Calculated properties

When hexagonal La$_{4}$MgSi$_{3}$O$_{13}$ (P6$_{3}$) (T/K = 600) is calculated with r2SCAN, the 50% quantile of the κ$_{L}$-weighted phonon frequency distribution is 51 1/cm and the 90% quantile of the κ$_{L}$-weighted phonon frequency distribution is 439 1/cm. We ran r2SCAN+rVV10 on tetragonal barium thioaluminate (I422) (T/K = 300) and found that its 50% quantile of the κ$_{L}$-weighted phonon frequency distribution is 83 1/cm and its 90% quantile of the κ$_{L}$-weighted phonon frequency distribution is 258 1/cm. We ran r2SCAN+rVV10 on β-technetium trichloride (T/K = 600) and found that its 50% quantile of the κ$_{L}$-weighted phonon frequency distribution is 52 1/cm and its 90% quantile of the κ$_{L}$-weighted phonon frequency distribution is 116 1/cm. When cubic yttrium dodecaboride (Fm$\bar{3}$m) (T/K = 600) is calculated with r2SCAN, the 50% quantile of the κ$_{L}$-weighted phonon frequency distribution is 232 1/cm and the 90% quantile of the κ$_{L}$-weighted phonon frequency distribution is 574 1/cm. When rhombohedral ordered Ga$_{0.25}$Al$_{1.75}$O$_{3}$ (R$\bar{3}$) (T/K = 600) is calculated with r2SCAN, the 50% quantile of the κ$_{L}$-weighted phonon frequency distribution is 101 1/cm and the 90% quantile of the κ$_{L}$-weighted phonon frequency distribution is 393 1/cm. When orthorhombic Mn$_{3}$Pd$_{5}$ (Cmmm) (T/K = 300) is calculated with r2SCAN, the 50% quantile of the κ$_{L}$-weighted phonon frequency distribution is 75 1/cm and the 90% quantile of the κ$_{L}$-weighted phonon frequency distribution is 145 1/cm. We ran r2SCAN on Zn3N2 (Ia-3) (at 300 K) and found that its 50% quantile of the κ$_{L}$-weighted phonon frequency distribution is 48 1/cm and its 90% quantile of the κ$_{L}$-weighted phonon frequency distribution is 139 1/cm. We ran r2SCAN on monoclinic LaMnOSe$_{2}$ (C2/m) (T/K = 600) and found that its 50% quantile of the κ$_{L}$-weighted phonon frequency distribution is 61 1/cm and its 90% quantile of the κ$_{L}$-weighted phonon frequency distribution is 132 1/cm. When tetragonal Na$_{2}$CaP$_{4}$O$_{12}$ (P4/nbm) (T/K = 600) is calculated with r2SCAN, the 50% quantile of the κ$_{L}$-weighted phonon frequency distribution is 84 1/cm and the 90% quantile of the κ$_{L}$-weighted phonon frequency distribution is 539 1/cm. When tetragonal CuFeAlO$_{4}$ (P4$_{1}$22) (T/K = 300) is calculated with r2SCAN+U, the 50% quantile of the κ$_{L}$-weighted phonon frequency distribution is 54 1/cm and the 90% quantile of the κ$_{L}$-weighted phonon frequency distribution is 194 1/cm. We ran r2SCAN+U on Ruddlesden-Popper dicalcium manganate (I4$_{1}$/acd) (T/K = 300) and found that its 50% quantile of the κ$_{L}$-weighted phonon frequency distribution is 103 1/cm and its 90% quantile of the κ$_{L}$-weighted phonon frequency distribution is 453 1/cm. We ran r2SCAN+rVV10 on CdSnSbAs (Cc) (at 600 K) and found that its 50% quantile of the κ$_{L}$-weighted phonon frequency distribution is 24 1/cm and its 90% quantile of the κ$_{L}$-weighted phonon frequency distribution is 78 1/cm. When NaYSiO4 (Pnma) (at 600 K) is calculated with r2SCAN, the 50% quantile of the κ$_{L}$-weighted phonon frequency distribution is 70 1/cm and the 90% quantile of the κ$_{L}$-weighted phonon frequency distribution is 216 1/cm. We ran r2SCAN on cubic Mg$_{6}$SiO$_{8}$ (Fm$\bar{3}$m) (T/K = 600) and found that its 50% quantile of the κ$_{L}$-weighted phonon frequency distribution is 136 1/cm and its 90% quantile of the κ$_{L}$-weighted phonon frequency distribution is 378 1/cm. When trigonal TlPt$_{2}$S$_{3}$ (P$\bar{3}$m1) (T/K = 300) is calculated with r2SCAN, the 50% quantile of the κ$_{L}$-weighted phonon frequency distribution is 49 1/cm and the 90% quantile of the κ$_{L}$-weighted phonon frequency distribution is 167 1/cm. We ran r2SCAN+rVV10 on hexagonal CsYbSe$_{2}$ (P6$_{3}$/mmc) (T/K = 300) and found that its 50% quantile of the κ$_{L}$-weighted phonon frequency distribution is 42 1/cm and its 90% quantile of the κ$_{L}$-weighted phonon frequency distribution is 74 1/cm. When Cr2S3 (P21/m) (at 600 K) is calculated with r2SCAN, the 50% quantile of the κ$_{L}$-weighted phonon frequency distribution is 77 1/cm and the 90% quantile of the κ$_{L}$-weighted phonon frequency distribution is 159 1/cm. When orthorhombic ScMoO$_{4}$ (Pbcn) (T/K = 300) is calculated with r2SCAN+U, the 50% quantile of the κ$_{L}$-weighted phonon frequency distribution is 78 1/cm and the 90% quantile of the κ$_{L}$-weighted phonon frequency distribution is 203 1/cm. When monoclinic Rb$_{3}$TlIn$_{2}$O$_{6}$ (C2/m) (T/K = 300) is calculated with r2SCAN, the 50% quantile of the κ$_{L}$-weighted phonon frequency distribution is 58 1/cm and the 90% quantile of the κ$_{L}$-weighted phonon frequency distribution is 134 1/cm. We ran r2SCAN+rVV10 on monoclinic BiGeTe$_{3}$ (C2/m) (T/K = 300) and found that its 50% quantile of the κ$_{L}$-weighted phonon frequency distribution is 35 1/cm and its 90% quantile of the κ$_{L}$-weighted phonon frequency distribution is 108 1/cm. We ran r2SCAN+rVV10 on rhombohedral LaY$_{2}$ScSe$_{6}$ (R3) (T/K = 600) and found that its 50% quantile of the κ$_{L}$-weighted phonon frequency distribution is 28 1/cm and its 90% quantile of the κ$_{L}$-weighted phonon frequency distribution is 110 1/cm. When tetragonal ScCoAl$_{5}$ (P4/mmm) (T/K = 600) is calculated with r2SCAN, the 50% quantile of the κ$_{L}$-weighted phonon frequency distribution is 113 1/cm and the 90% quantile of the κ$_{L}$-weighted phonon frequency distribution is 250 1/cm. When monoclinic LiAlAs$_{2}$O$_{7}$ (C2) (T/K = 600) is calculated with r2SCAN, the 50% quantile of the κ$_{L}$-weighted phonon frequency distribution is 85 1/cm and the 90% quantile of the κ$_{L}$-weighted phonon frequency distribution is 322 1/cm. When Hf2ZrNi4As4 (Pm) (at 600 K) is calculated with r2SCAN, the 50% quantile of the κ$_{L}$-weighted phonon frequency distribution is 49 1/cm and the 90% quantile of the κ$_{L}$-weighted phonon frequency distribution is 99 1/cm. When orthorhombic Sr$_{5}$Ga$_{2}$N$_{4}$ (Cmce) (T/K = 300) is calculated with r2SCAN, the 50% quantile of the κ$_{L}$-weighted phonon frequency distribution is 43 1/cm and the 90% quantile of the κ$_{L}$-weighted phonon frequency distribution is 129 1/cm. We ran r2SCAN+rVV10 on tetragonal Au$_{2}$Se (P4/nmm) (T/K = 300) and found that its 50% quantile of the κ$_{L}$-weighted phonon frequency distribution is 29 1/cm and its 90% quantile of the κ$_{L}$-weighted phonon frequency distribution is 88 1/cm. We ran r2SCAN on Gd11Y5O24 (C2) (at 300 K) and found that its 50% quantile of the κ$_{L}$-weighted phonon frequency distribution is 49 1/cm and its 90% quantile of the κ$_{L}$-weighted phonon frequency distribution is 97 1/cm. We ran r2SCAN+rVV10 on tetragonal Cu$_{2}$InGaTe$_{4}$ (I$\bar{4}$) (T/K = 300) and found that its 50% quantile of the κ$_{L}$-weighted phonon frequency distribution is 31 1/cm and its 90% quantile of the κ$_{L}$-weighted phonon frequency distribution is 70 1/cm. When monoclinic Cu$_{2}$In$_{2}$Te$_{3}$S (C2) (T/K = 300) is calculated with r2SCAN+rVV10, the 50% quantile of the κ$_{L}$-weighted phonon frequency distribution is 30 1/cm and the 90% quantile of the κ$_{L}$-weighted phonon frequency distribution is 64 1/cm. When rhombohedral LiSr$_{3}$RuO$_{6}$ (R$\bar{3}$c) (T/K = 300) is calculated with r2SCAN, the 50% quantile of the κ$_{L}$-weighted phonon frequency distribution is 57 1/cm and the 90% quantile of the κ$_{L}$-weighted phonon frequency distribution is 167 1/cm. We ran r2SCAN+rVV10 on BaMn2Sb2 (I4/mmm) (at 300 K) and found that its 50% quantile of the κ$_{L}$-weighted phonon frequency distribution is 45 1/cm and its 90% quantile of the κ$_{L}$-weighted phonon frequency distribution is 99 1/cm. We ran r2SCAN on orthorhombic AgRhSnS$_{4}$ (Imma) (T/K = 600) and found that its 50% quantile of the κ$_{L}$-weighted phonon frequency distribution is 38 1/cm and its 90% quantile of the κ$_{L}$-weighted phonon frequency distribution is 139 1/cm.